First-principles data

[PBEsol] La3NiAg2 (space group P4/mmm): B0 = 61 GPa